Computed values

compound, symmetry, functional, ΔHf [eV/atom]
TiAg2Ga, P6_3/mmc, HSE06, 0.12